Calculated properties

## Nb$_{7}$Pb$_{2}$C$_{6}$ (P$\bar{3}$m1, No. 164)
r²SCAN results
unit-cell volume (Z = 1): 216.6 Å³

## Th6Mn23-type Lu$_{6}$Fe$_{23}$ (Fm$\bar{3}$m, No. 225)
r²SCAN results
volume of the unit cell (116 atoms): 1699 Å³
volume per atom: 14.65 Å³

## RbZnGaAs$_{2}$ (I$\bar{4}$m2, No. 119)
r²SCAN results
volume of the conventional unit cell: 248.9 Å³
number of atoms in the cell: 10

## Mn$_{3}$Cu$_{4}$As$_{3}$ (Cmcm, No. 63)
r²SCAN+rVV10 results
cell volume: 574.8 Å³
number of atoms in the cell: 40

## Rh2PtGe3 (Pnma)
r²SCAN results
cell volume V: 372.5 Å³
number of formula units Z: 4

## LaSm3N4 (Pm-3m)
HSE06 results
cell volume (8 atoms): 132.9 Å³

## TaAu2Cu (P4mm)
r²SCAN results
conventional cell volume (Z = 1): 64.21 Å³

## YF$_{3}$ (R$\bar{3}$c, No. 167)
r²SCAN results
conventional cell volume (hexagonal axes): 493.7 Å³
number of atoms in the cell: 24
volume per atom: 20.57 Å³

## GeAsO$_{3}$ (Fm$\bar{3}$m, No. 225)
SevenNet-l3i5 (machine-learned potential) results
unit cell volume: 470.5 Å³
number of formula units Z: 8

## RbMoReAs2 (Amm2)
r²SCAN results
cell volume (30 atoms): 862.2 Å³
volume per atom: 28.74 Å³

## Pt2B (P63/mmc)
MS-B86bl results
unit-cell volume (6 atoms): 75.27 Å³

## Ba2Cu2PBiO (Cm)
SevenNet-0 (machine-learned potential) results
unit cell volume: 357.4 Å³
number of formula units Z: 2

## WIrCuAl$_{3}$ (P2/m, No. 10)
r²SCAN results
unit cell volume: 103.2 Å³
number of atoms in the cell: 6

## RbCsZn2As2 (P-3m1)
PBEsol results
conventional cell volume: 172.6 Å³
number of atoms in the cell: 6
volume per atom: 28.77 Å³

## Li2LuCu2Te4 (P-3m1)
optB86b-vdW results
conventional cell volume: 213.3 Å³
number of formula units Z: 1

## Br (Fmmm, No. 69)
PET-MAD-S 1.6+D3(BJ) (machine-learned potential) results
remark: doubtful: it relaxed to a cell whose proportions differ from the given one's by over 8%
unit cell volume: 268.7 Å³
number of atoms in the cell: 8